Calculated properties

Q: What does r2SCAN with HSE06 band edges give for interstitial Ga in Ga2AlN3 (Imm2)?
A: The trap level E_t − E_v (+/0) is 3.47 eV, the trap depth E_c − E_t (+/0) is 0.30 eV, the trap level E_t − E_v (0/-) is 3.76 eV and the trap depth E_c − E_t (0/-) is 0.00 eV.

Q: What does r2SCAN with HSE06 band edges give for substitutional Mg on the Y site (Mg_{Y}) in Y3CuO6 (P-1) (site 2i at 0.39 0.47 0.73) (remark: further charges may be stable)?
A: The trap level E_t − E_v (+/-) is 1.12 eV and the trap depth E_c − E_t (+/-) is 1.14 eV.

Q: What does r2SCAN with HSE06 band edges give for interstitial Al in BaAl4O7 (Pmn21) (remark: further charges may be stable)?
A: The trap level E_t − E_v (3+/2+) is 2.77 eV, the trap depth E_c − E_t (3+/2+) is 3.29 eV, the trap level E_t − E_v (2+/+) is 4.33 eV, the trap depth E_c − E_t (2+/+) is 1.73 eV, the trap level E_t − E_v (+/0) is 6.01 eV and the trap depth E_c − E_t (+/0) is 0.05 eV.

Task: estimate the DD-RSH-CAM result for an O interstitial (O_{i}) in Na3AgO2 (Ibam) (remark: further charges may be stable).
Answer: trap level E_t − E_v (0/-) 2.36 eV and trap depth E_c − E_t (0/-) 1.21 eV

Q: What does DD-RSH-CAM give for substitutional Li on the Mg site (Li_{Mg}) in ordered Mg0.25Hg0.5Cd0.25Te (I-42m) (remark: further charges may be stable)?
A: The trap level E_t − E_v (+/-) is 0.19 eV and the trap depth E_c − E_t (+/-) is 1.23 eV.

Task: estimate the HSE06 hybrid DFT result for an O interstitial (O_{i}) in MgSiO3 ilmenite (remark: further charges may be stable).
Answer: trap level E_t − E_v (+/0) 1.29 eV, trap depth E_c − E_t (+/0) 6.85 eV, trap level E_t − E_v (0/2-) 4.86 eV and trap depth E_c − E_t (0/2-) 3.27 eV

Q: What does HSE06 hybrid DFT give for substitutional In on the Zn site (In_{Zn}) in Zn3O(SO4)2 (P2_1/m) (site 2a at 0 0 0)?
A: The trap level E_t − E_v (+/-) is 4.42 eV and the trap depth E_c − E_t (+/-) is 1.20 eV.

Q: What does r2SCAN with HSE06 band edges give for a vacancy on the Rb sublattice (V_{Rb}) in Rb2ThF6 (P-62m) (remark: further charges may be stable)?
A: The trap level E_t − E_v (0/-) is 2.41 eV and the trap depth E_c − E_t (0/-) is 6.31 eV.

Q: What does r2SCAN with HSE06 band edges give for substitutional O on the N site (O_{N}) in ordered In0.5Ga0.5N (I-42d)?
A: The trap level E_t − E_v (+/0) is 1.49 eV and the trap depth E_c − E_t (+/0) is 0.01 eV.

Q: What does r2SCAN+rVV10 with HSE06 band edges give for a vacancy on the O sublattice (V_{O}) in haidingerite (CaHAsO4·H2O) (site 8d at 0.11 0.01 0.66) (remark: further charges may be stable)?
A: The trap level E_t − E_v (2+/0) is 3.23 eV and the trap depth E_c − E_t (2+/0) is 3.04 eV.

Q: What does r2SCAN+rVV10 with HSE06 band edges give for substitutional Sb on the Te site (Sb_{Te}) in Sn2TeSe6 (C2/m)?
A: The trap level E_t − E_v (+/0) is 0.12 eV, the trap depth E_c − E_t (+/0) is 0.47 eV, the trap level E_t − E_v (0/-) is 0.22 eV and the trap depth E_c − E_t (0/-) is 0.38 eV.

Task: estimate the HSE06 hybrid DFT result for a vacancy on the O sublattice (v_{O}) in SrV2O6 (C2/m) (site 4i at 0.02 0 0.68) (remark: further charges may be stable; The perfect crystal gains by a distortion that a defect or a carrier set off in another calculation, so it is probably unstable at 0 K, and these numbers are for the undistorted form).
Answer: trap level E_t − E_v (2+/+) 1.81 eV and trap depth E_c − E_t (2+/+) 2.19 eV

Q: What does r2SCAN with HSE06 band edges give for substitutional Cl on the O site (Cl_{O}) in tetragonal scheelite BiVO4?
A: The trap level E_t − E_v (+/0) is 2.23 eV and the trap depth E_c − E_t (+/0) is 1.06 eV.

Task: estimate the r2SCAN with HSE06 band edges result for Cl on O's site in Mg2HfO4 (C2/m) (site 4i at 0.45 0 0.21) (remark: further charges may be stable).
Answer: trap level E_t − E_v (+/0) 4.68 eV and trap depth E_c − E_t (+/0) 0.80 eV

Q: What does HSE06 hybrid DFT give for substitutional Pr on the Sn site (Pr_{Sn}) in Zr3Sn2Se8 (C2/m) (remark: 4f levels left out)?
A: The trap level E_t − E_v (+/0) is 0.90 eV and the trap depth E_c − E_t (+/0) is 0.00 eV.

Task: estimate the r2SCAN with HSE06 band edges result for substitutional Cl on the O site (Cl_{O}) in fergusonite LuNbO4 (site 8f at 0.17 0.29 0.66) (remark: further charges may be stable).
Answer: trap level E_t − E_v (+/0) 3.86 eV and trap depth E_c − E_t (+/0) 1.37 eV

Q: What does HSE06 hybrid DFT give for substitutional Cl on the O site adjacent to substitutional Sn on the Zn site (Cl_{O}–Sn_{Zn}) in wurtzite ZnO?
A: The trap level E_t − E_v (3+/+) is 2.02 eV and the trap depth E_c − E_t (3+/+) is 0.51 eV.

Task: estimate the HSE06 hybrid DFT result for H in an interstitial position (H_{i}) in Ba3Sc4O9 (R-3m).
Answer: trap level E_t − E_v (+/-) 3.10 eV and trap depth E_c − E_t (+/-) 1.85 eV

Task: estimate the DD-RSH-CAM result for a vacancy on the O sublattice (V_{O}) in Rb2PbO3 (Pnma) (site 8d at 0.01 0.12 0.73) (remark: further charges may be stable).
Answer: trap level E_t − E_v (2+/+) 2.59 eV, trap depth E_c − E_t (2+/+) 1.66 eV, trap level E_t − E_v (+/0) 2.75 eV and trap depth E_c − E_t (+/0) 1.50 eV

Task: estimate the r2SCAN with HSE06 band edges result for Sr vacancy in Sr2TaN3 (C2/c) (site 8f at 0.24 0.2 0.86) (remark: further charges may be stable).
Answer: trap level E_t − E_v (0/2-) 1.03 eV and trap depth E_c − E_t (0/2-) 2.48 eV

Q: What does HSE06 hybrid DFT give for interstitial C in amorphous Si2N2O (mean over sites) (remark: this method failed its lab check in oxides; a learned potential made the glass)?
A: The trap level E_t − E_v (2+/+) is 1.46 eV, the trap depth E_c − E_t (2+/+) is 3.22 eV, the trap level E_t − E_v (+/0) is 0.92 eV, the trap depth E_c − E_t (+/0) is 3.77 eV, the trap level E_t − E_v (0/-) is 2.89 eV and the trap depth E_c − E_t (0/-) is 1.80 eV.

Q: What does HSE06 hybrid DFT give for V on Mg's site in SrMg3TiN4 (I41/a) (site 16f at 0.02 0.41 0.06)?
A: The trap level E_t − E_v (3+/2+) is 1.38 eV, the trap depth E_c − E_t (3+/2+) is 2.21 eV, the trap level E_t − E_v (2+/+) is 1.79 eV, the trap depth E_c − E_t (2+/+) is 1.80 eV, the trap level E_t − E_v (+/0) is 2.96 eV and the trap depth E_c − E_t (+/0) is 0.63 eV.

Q: What does r2SCAN+rVV10 with HSE06 band edges give for substitutional O on the F site (O_{F}) in Sn5(BF4)F9 (P2_1/c) (site 4e at 0.36 0.64 0.61)?
A: The trap level E_t − E_v (+/-) is 1.88 eV and the trap depth E_c − E_t (+/-) is 3.05 eV.

Q: What does HSE06 hybrid DFT give for interstitial H in Cs2PtC2 (P-3m1)?
A: The trap level E_t − E_v (+/0) is 0.49 eV, the trap depth E_c − E_t (+/0) is 1.44 eV, the trap level E_t − E_v (0/-) is 1.31 eV and the trap depth E_c − E_t (0/-) is 0.62 eV.

Task: estimate the r2SCAN meta-GGA result for N on P's site next to Zn on In's site in zinc-blende InP (F-43m) (remark: at or just beyond a band edge in HSE06).
Answer: trap level E_t − E_v (0/-) -0.38 eV

Q: What does PBE0 give for substitutional O on the N site adjacent to a N interstitial (O_{N}–N_{i}) in wurtzite AlN (remark: O_N–N_i(+2) is lower with its parts further apart; the host may rearrange around O_N–N_i(+2); the host may rearrange around O_N–N_i(+1))?
A: The trap level E_t − E_v (2+/+) is 1.11 eV.

Q: What does HSE06 hybrid DFT give for substitutional C on the Si site adjacent to substitutional S on the O site (C_{Si}–S_{O}) in α-quartz SiO2 (remark: C_Si–S_O can rearrange into a lower defect)?
A: The trap level E_t − E_v (+/0) is 2.00 eV, the trap depth E_c − E_t (+/0) is 5.78 eV, the trap level E_t − E_v (0/-) is 7.24 eV and the trap depth E_c − E_t (0/-) is 0.55 eV.

Task: estimate the r2SCAN with HSE06 band edges result for a N interstitial (N_{i}) in SrSiN2 (P2_1/c).
Answer: trap level E_t − E_v (+/0) 0.74 eV, trap depth E_c − E_t (+/0) 3.34 eV, trap level E_t − E_v (0/-) 1.87 eV, trap depth E_c − E_t (0/-) 2.20 eV, trap level E_t − E_v (-/3-) 3.42 eV and trap depth E_c − E_t (-/3-) 0.65 eV

Q: What does HSE06 hybrid DFT give for H in an interstitial position (H_{i}) in RbZr2(PO4)3 (R-3c)?
A: The trap level E_t − E_v (+/-) is 4.44 eV and the trap depth E_c − E_t (+/-) is 1.88 eV.

Task: estimate the r2SCAN with HSE06 band edges result for Pb on C's site in 4H-SiC (P63mc) (site 2b at 1/3 2/3 0.44).
Answer: trap level E_t − E_v (3+/2+) 0.45 eV, trap depth E_c − E_t (3+/2+) 2.69 eV, trap level E_t − E_v (2+/+) 0.76 eV, trap depth E_c − E_t (2+/+) 2.38 eV, trap level E_t − E_v (+/0) 1.28 eV and trap depth E_c − E_t (+/0) 1.86 eV

Q: What does DD-RSH-CAM give for substitutional P on the S site (P_{S}) in GaS (P-6m2) (site 2i at 2/3 1/3 0.15)?
A: The trap level E_t − E_v (0/-) is 0.81 eV and the trap depth E_c − E_t (0/-) is 1.96 eV.

Task: estimate the DD-RSH-CAM result for interstitial H in Sc3GaTe6 (Cmc21).
Answer: trap level E_t − E_v (+/-) 0.31 eV and trap depth E_c − E_t (+/-) 0.75 eV